DFT results

full matrix elements in PBEsol, on HSE06's bands predicts that WSe2 in R3m has a full-matrix-element electron mobility of 1400 cm2/V·s and a full-matrix-element hole mobility of 410 cm2/V·s.

full matrix elements in PBEsol, on HSE06's bands gives monoclinic InGaO3 in C2/m a full-matrix-element electron mobility of 280 cm2/V·s.